DFT-PBEsol run on C11b Ti2Pd finished: volume of the unit cell = 93.30 Å³, number of atoms in the cell = 6
TM run on BaZrAs2 (P6_3/mmc) finished: volume of the unit cell (8 atoms) = 208.6 Å³
r2SCAN+rVV10 run on Zn3HfS5 (Pmn2_1) finished: volume of the unit cell (72 atoms) = 1447 Å³
PET-OMat-S (machine-learned potential) run on ScNi2Al (P4/mmm) finished: volume of the unit cell (Z = 1) = 55.75 Å³, volume per atom = 13.94 Å³
r2SCAN0 run on B32 LiIn finished: volume of the unit cell = 311.0 Å³, number of atoms in the cell = 16, volume per atom = 19.44 Å³
HSE06+D3(BJ) run on At2BrCl5 (Cm) (remark: doubtful: it relaxed to a cell whose proportions differ from the given one's by over 8%) finished: volume of the unit cell = 506.6 Å³, number of formula units Z = 2
DFT-PBEsol run on Rb2BaPb2Te4 (C2/m) finished: volume of the unit cell = 721.9 Å³, number of formula units Z = 2, volume per atom = 40.10 Å³
DFT (r2SCAN) run on NaLi2O3 (R32) finished: volume of the unit cell (hexagonal axes, Z = 6) = 363.1 Å³
DFT-PBEsol run on Ba2CaZn3O3S3 (R3) finished: volume of the unit cell (hexagonal axes, Z = 3) = 695.6 Å³, volume per atom = 19.32 Å³
r2SCAN+U run on Lu4Cu4O9 (P2_1/m) finished: volume of the unit cell = 468.5 Å³, number of atoms in the cell = 34
MACE-MPA-0 (machine-learned potential) run on HgCdTe2 (P-4m2) finished: volume of the unit cell = 295.4 Å³, number of atoms in the cell = 8, volume per atom = 36.93 Å³
DFT (r2SCAN) run on brookite TiO2 finished: volume of the unit cell = 257.3 Å³, number of atoms in the cell = 24
PET-OMAD-S (machine-learned potential) run on Ba5Se2S2Te (Cm) finished: volume of the unit cell = 705.1 Å³, number of atoms in the cell = 20, volume per atom = 35.25 Å³
hybrid DFT (HSE06) run on Ag2POF5 (Imm2) finished: volume of the unit cell (Z = 2) = 303.5 Å³
DFT (r2SCAN) run on ScMg6In3B8 (P-6m2) finished: volume of the unit cell (18 atoms) = 248.9 Å³, volume per atom = 13.83 Å³
DFT (r2SCAN) run on CoPd2 (C2/m) finished: volume of the unit cell (12 atoms) = 166.3 Å³
DFT (r2SCAN) run on MgIr2Se4 (Fd-3m) finished: volume of the unit cell = 1208 Å³, number of formula units Z = 8
HSEsol run on Rb2SbCl6 (P4/mmm) finished: volume of the unit cell = 531.5 Å³, number of atoms in the cell = 18, volume per atom = 29.53 Å³
r2SCAN+rVV10 run on Y2Se2S (Pnma) finished: volume of the unit cell = 466.8 Å³, number of atoms in the cell = 20
DFT (r2SCAN) run on Ti3AuZn2 (P4/mmm) finished: volume of the unit cell = 95.40 Å³, number of atoms in the cell = 6
DFT (r2SCAN) run on MgPd2 (Pnma) finished: volume of the unit cell (12 atoms) = 183.5 Å³
DFT (r2SCAN) run on Sr2Bi2NiTe2O12 (R-3) finished: volume of the unit cell (hexagonal axes, Z = 3) = 732.4 Å³
WC run on TlAsS2 (R3m) finished: volume of the unit cell (hexagonal axes, 12 atoms) = 265.8 Å³
DFT-PBE run on delta-CsPbI3 (Pnma) finished: volume of the unit cell (Z = 4) = 969.6 Å³